{"compound": "KTl2F7", "space_group": "Cmmm", "method": "r²SCAN", "splitting of the top two valence bands [eV]": 0.01}
{"compound": "LaAlO3", "space_group": "P-1", "method": "r²SCAN", "C24 [GPa]": 16.0, "C25 [GPa]": 8.3, "C26 [GPa]": -7.8, "C34 [GPa]": 4.6, "C35 [GPa]": 19.2, "C36 [GPa]": 6.2}
{"compound": "trigonal RbHgCrF6", "space_group": "P312, No. 149", "method": "r2SCAN+U", "calculated smallest valence-to-conduction band separation at the same k-point [eV]": 2.62, "calculated band-gap energy (incl. SOC) [eV]": 2.60}
{"compound": "trigonal Bi2STeI2", "space_group": "P3m1, No. 156", "method": "optPBE-vdW", "formation energy from the elements [eV per atom]": -0.6}
{"compound": "tetragonal NaAg2Cl3(100) surface", "space_group": "I4/mmm, No. 139", "system": "9.7-Å-thick slab", "method": "PBEsol", "calculated minimum vertical band gap [eV]": 1.474}
{"compound": "film of trigonal Sb2Te (0001) on rhombohedral Y2C (0001)", "method": "r2SCAN+rVV10", "work of separation W_sep [J/m2]": 2.20, "shortest interatomic distance across the interface [Å]": 2.99, "work function difference (Sb2Te minus Y2C) [eV]": 0.46}
{"compound": "hexagonal molybdenum dinitride (MoN2)", "space_group": "P63/mmc, No. 194", "system": "-1.2% uniaxial strain parallel to [11-20]", "method": "DD-RSH-CAM", "calculated energy gap [eV]": 1.5}
{"compound": "NaPt2Se3", "space_group": "P-3m1", "method": "r²SCAN", "formation energy from the elements [eV per atom]": -0.7}
{"compound": "ZrCo2Si2", "space_group": "I4/mmm", "system": "(103) surface, ending in Co over Si", "method": "r²SCAN", "workfunction [eV]": 4.5}
{"compound": "tetragonal Ba2NiAgN", "space_group": "P4/mmm, No. 123", "method": "HSE06", "average volume per atom [Å3/atom]": 24}
{"compound": "tetragonal ScCr4C4", "space_group": "I4/m, No. 87", "method": "PBEsol", "formation energy from the elements [eV per atom]": -0.3}
{"compound": "orthorhombic Ce2ZrSe5", "space_group": "Pnma, No. 62", "method": "r²SCAN", "site-projected magnetic moment of Ce [Bohr magnetons]": 1.00}